DFT results

## half-Heusler NiMgSb, Mg/Sb site exchange, charge: 0
r2SCAN results
defect formation energy E<sub>form</sub> of a closely spaced antisite pair: 2.07 eV

## GaAl3N4 in P-43m, Al and Ga on each other's sites, charge: 0
r2SCAN results
defect formation energy E<sub>form</sub> of a closely spaced antisite pair: 0.01 eV

## Cr5Ge3 in I4/mcm, Cr and Ge on each other's sites, charge: 0
r2SCAN results
defect formation energy E<sub>form</sub> of a closely spaced antisite pair: 1.26 eV

## scheelite-type ScVO4 in I41/a, Sc and V on each other's sites, charge: 0
r2SCAN results
defect formation energy E<sub>form</sub> of a closely spaced antisite pair: 3.31 eV

## Sc2W3Si4 in Pnma, Sc and W on each other's sites, charge: 0
r2SCAN results
defect formation energy E<sub>form</sub> of a closely spaced antisite pair: 2.37 eV

## ZnCu<sub>2</sub>Sr<sub>2</sub>O<sub>2</sub>S<sub>2</sub> in I4/mmm, Cu/Zn site exchange, charge: 0
r2SCAN results
defect formation energy E<sub>form</sub> of a closely spaced antisite pair: 1.73 eV

## CaMoB3 in P21/m, Ca and Mo on each other's sites, charge: 0
r2SCAN results
defect formation energy E<sub>form</sub> of a closely spaced antisite pair: 3.07 eV